Simulation summary

With DFT-r2SCAN, we obtain for SnSi₂S₆ (space group C2/c) an isochoric heat capacity (50 K) of 52.2 J/(mol K), an isochoric heat capacity (100 K) of 102.6 J/(mol K), an isochoric heat capacity (200 K) of 162.0 J/(mol K), an isochoric heat capacity (298 K) of 189.9 J/(mol K), an isochoric heat capacity (600 K) of 214.2 J/(mol K) and an isochoric heat capacity (1000 K) of 220.5 J/(mol K).

With r²SCAN+U+rVV10, we obtain for Rb₃MnCl₅ (space group I4/mcm) an isochoric heat capacity (50 K) of 119.7 J/(mol K), an isochoric heat capacity (100 K) of 175.5 J/(mol K), an isochoric heat capacity (200 K) of 207.0 J/(mol K), an isochoric heat capacity (298 K) of 216.0 J/(mol K), an isochoric heat capacity (600 K) of 222.3 J/(mol K) and an isochoric heat capacity (1000 K) of 224.1 J/(mol K).

With DFT-r2SCAN, we obtain for Sr₄MgSi₂N₆ (space group Fddd) an isochoric heat capacity (50 K) of 48 J/(mol K), an isochoric heat capacity (100 K) of 114 J/(mol K), an isochoric heat capacity (200 K) of 196 J/(mol K), an isochoric heat capacity (298 K) of 243 J/(mol K), an isochoric heat capacity (600 K) of 298 J/(mol K) and an isochoric heat capacity (1000 K) of 313 J/(mol K).

Calculations on MnOF (space group P4₁2₁2) with r²SCAN+U yield an isochoric heat capacity (50 K) of 6.0 J/(mol K), an isochoric heat capacity (100 K) of 22.5 J/(mol K), an isochoric heat capacity (200 K) of 47.1 J/(mol K), an isochoric heat capacity (298 K) of 59.1 J/(mol K), an isochoric heat capacity (600 K) of 70.2 J/(mol K) and an isochoric heat capacity (1000 K) of 73.2 J/(mol K).